DFT results

At the r²SCAN+rVV10 level, SrAu5 in F-43m shows a unit cell volume of 486.4 Å³ and a number of atoms in the cell of 24.